Calculated properties

PBE+U run on rhombohedral rubidium iron zinc fluoride (Rb4Fe3ZnF12) (R-3m, No. 166) finished: cell volume V (hexagonal axes) = 963.0 Å³, number of atoms in the cell = 60, volume per atom = 16.05 Å³
r2SCAN run on Ti4Au2Ga5 (P2/m) finished: cell volume V = 178.3 Å³, number of atoms in the cell = 11
Tersoff (force field) run on rhombohedral Ge9Si (R3m, No. 160) finished: cell volume V (hexagonal axes) = 670.4 Å³, number of formula units Z = 3, volume per atom = 22.35 Å³
PBEsol run on rhombohedral BiAlO3 (R3c) finished: cell volume V (hexagonal axes) = 329.9 Å³, number of formula units Z = 6
MACE-MPA-0 (machine-learned potential) run on tetragonal GeHf2O8Si (I-4, No. 82) finished: cell volume V = 246.1 Å³, number of formula units Z = 2
HSE06 run on SrYO2I (Cmcm) finished: cell volume V (20 atoms) = 465.4 Å³, volume per atom = 23.27 Å³
r2SCAN run on cubic niobium ruthenium arsenide (NbRuAs) (F-43m, No. 216) finished: cell volume V = 209.0 Å³, number of atoms in the cell = 12
r2SCAN run on tetragonal cadmium tantalum nitride (CdTaN2) (P4/mmm, No. 123) finished: cell volume V = 46.75 Å³, number of formula units Z = 1
LDA run on fluorite TiO2 (Fm-3m) finished: cell volume V (Z = 4) = 106.2 Å³, volume per atom = 8.848 Å³
r²SCAN+SOC run on Sn2Bi2Te5 (Cm) finished: cell volume V = 637.0 Å³, number of formula units Z = 2, volume per atom = 35.39 Å³
r²SCAN+rVV10 run on cubic cesium lead zinc fluoride (Cs2PbZnF6) (Fm-3m, No. 225) finished: cell volume V (40 atoms) = 715.6 Å³
PBEsol run on orthorhombic yttrium indium nitride (YIn3N4) (Cmmm, No. 65) finished: cell volume V (16 atoms) = 208.1 Å³, volume per atom = 13.00 Å³
r2SCAN run on tetragonal tantalum vanadium nitride (TaVN2) (P4/mmm, No. 123) finished: cell volume V (4 atoms) = 40.38 Å³
PET-OMat-S (machine-learned potential) run on HfMo5 (Cmmm) finished: cell volume V (12 atoms) = 198.0 Å³
r2SCAN run on V6AuSn (Amm2) finished: cell volume V (Z = 2) = 243.2 Å³, volume per atom = 15.20 Å³
PBE run on tetragonal lead titanium oxide (PbTiO3) (P4mm, No. 99) (remark: doubtful: it relaxed to a cell whose proportions differ from the given one's by over 8%) finished: cell volume V (Z = 1) = 70.27 Å³
MACE-MPA-0+D3(BJ) (machine-learned potential) run on SnSSe (P2/m) finished: cell volume V = 143.0 Å³, number of atoms in the cell = 6
rev-vdW-DF2 run on Bi3SbS2TeSe3 (Cm) finished: cell volume V (20 atoms) = 569.6 Å³, volume per atom = 28.48 Å³
PBEsol run on orthorhombic PtCuAl intermetallic (Imma, No. 74) finished: cell volume V = 172.7 Å³, number of formula units Z = 4
r2SCAN run on palmierite-type O8Pb3V2 finished: cell volume V (hexagonal axes, Z = 3) = 567.1 Å³
r2SCAN run on YAl3S6 (P4/ncc) finished: cell volume V (40 atoms) = 913.6 Å³, volume per atom = 22.84 Å³
PET-OMat-S (machine-learned potential) run on rhombohedral ordered In0.2Ga0.8Sb (R3m, No. 160) finished: cell volume V (hexagonal axes, 30 atoms) = 939.6 Å³
r2SCAN run on BeAlH5 (P21) finished: cell volume V = 123.5 Å³, number of formula units Z = 2, volume per atom = 8.820 Å³
LDA run on Ca2AlTaO6 (P4/mmm) finished: cell volume V (Z = 1) = 112.7 Å³
r2SCAN run on BiMoO4F (P21/c) finished: cell volume V (Z = 4) = 424.2 Å³, volume per atom = 15.15 Å³
PET-OMAD-S (machine-learned potential) run on tetragonal cesium lead tin bromide (Cs2PbSnBr6) (P4/mmm, No. 123) finished: cell volume V = 393.5 Å³, number of atoms in the cell = 10
HSEsol run on tetragonal strontium copper manganese germanide (SrCuMnGe2) (I-4m2, No. 119) finished: cell volume V (Z = 2) = 192.6 Å³, volume per atom = 19.26 Å³
r2SCAN run on orthorhombic LaPd2Pt2Ag intermetallic (Imm2, No. 44) finished: cell volume V (Z = 2) = 221.5 Å³
MACE-MPA-0 (machine-learned potential) run on IrAgCu2 (I-4m2) finished: cell volume V (Z = 2) = 112.7 Å³, volume per atom = 14.08 Å³
r2SCAN run on monoclinic yttrium zirconium nitride (Y2Zr2N3) (C2/m, No. 12) finished: cell volume V = 216.7 Å³, number of formula units Z = 2, volume per atom = 15.48 Å³
PBEsol run on trigonal cobalt platinum silicide (CoPt2Si6) (P-3m1, No. 164) finished: cell volume V = 132.4 Å³, number of atoms in the cell = 9
r2SCAN run on Sr4CaAg2 (P21/m) finished: cell volume V (14 atoms) = 552.9 Å³